La2Si2O7(011) covered by Ta2C(0001)
functional: r²SCAN+rVV10
shortest distance across: 2.14 Å
interface dipole: 3.06 eV

Im-3m Fe(110) on Fm-3m YN(100)
functional: r²SCAN+rVV10
shortest distance across: 1.99 Å
interface dipole: 2.10 eV

Bi2MoO6(120) covered by trigonal GeO2(10-10)
functional: r²SCAN+rVV10
shortest distance across: 1.76 Å
interface dipole: 1.27 eV

InGaO3(10-10) covered by Zr(10-11)
functional: r²SCAN+rVV10
shortest distance across: 2.02 Å
interface dipole: -0.41 eV

ZnGeAs2(100) covered by TaN(10-10) (P-6m2)
functional: r²SCAN+rVV10
shortest distance across: 1.94 Å
interface dipole: 0.91 eV

AlO2H(100) covered by TaRu(110)
functional: r²SCAN+rVV10
shortest distance across: 2.02 Å
interface dipole: 1.96 eV

I4/mmm Pt2Si(112) on I4/mmm RbAgO(100)
functional: r²SCAN+rVV10
shortest distance across: 1.61 Å
interface dipole: 2.52 eV

Li2Te(111) covered by Mo(111)
functional: r²SCAN+rVV10
shortest distance across: 2.70 Å
interface dipole: 2.29 eV

Si(100) covered by Ba3TiS5(001)
functional: r²SCAN+rVV10
shortest distance across: 2.11 Å
interface dipole: -2.02 eV

hexagonal MoTe2(0001) covered by VH2(111)
functional: r²SCAN+rVV10
shortest distance across: 2.68 Å
interface dipole: 0.239 eV

P63/mmc Ti2AlN(0001) on Cm B4C(010)
functional: r²SCAN+rVV10
shortest distance across: 1.98 Å

BaWO4(101) covered by Nb2AlC(0001)
functional: r²SCAN+rVV10
shortest distance across: 2.05 Å
interface dipole: 3.32 eV